When tetragonal BiCo2O6 in P42/mnm is calculated with r²SCAN, the total magnetic moment per formula unit is 2.82 μB.
We ran r²SCAN on cubic osmium trioxide in Pm-3m and found that its total spin moment is 0.00 μB/formula unit.
When monoclinic La5Pd5Cu2 in C2/m is calculated with r²SCAN, the magnetic moment per formula unit is 0.00 μB.
When tetragonal BaCaS2 in I41/amd is calculated with r²SCAN, the net magnetic moment is 0.00 μB/formula unit.
We ran r²SCAN+rVV10 on trigonal K2TcO3F3 in P3m1 and found that its net moment is 0.00 μB per formula unit.
We ran HSE on CrHfCN in Fdd2 (remark: another spin order may be lower) and found that its net magnetic moment is 2.86 μB per formula unit.
We ran r²SCAN on trigonal BaCrReO6 in P312 and found that its magnetic moment is 0.00 μB/formula unit.
We ran r²SCAN on Al8GeO14 in Pmc21 and found that its magnetic moment per formula unit is 0.00 μB.
We ran r²SCAN+rVV10 on orthorhombic K3SbSe3S in Cmc21 and found that its total magnetic moment is 0.00 μB/formula unit.
We ran r²SCAN+rVV10 on RbCrTe in P4/nmm and found that its magnetic moment is 0.00 μB/formula unit.
When tetragonal Ba2CuUO6 in I4/mmm is calculated with r²SCAN, the magnetic moment per formula unit is 0.00 μB.
We ran r²SCAN on rhombohedral Li4HgP2 in R-3m and found that its magnetic moment is 0.00 μB/formula unit.
When orthorhombic Na2BeS2 in Ibam is calculated with r²SCAN+rVV10, the net magnetic moment per formula unit is 0.00 μB.
We ran r²SCAN+rVV10 on orthorhombic LiAgO2 in Cmme and found that its net magnetic moment is 0.00 μB/formula unit.
We ran rev-vdW-DF2 on tetragonal ammonium fluorosilicate in I4/m and found that its total magnetic moment is 0.00 μB/formula unit.
When tetragonal VIr4Co3 in I4/mmm is calculated with GGA-PBEsol (remark: another spin order may be lower), the total spin moment is 1.61 μB per formula unit.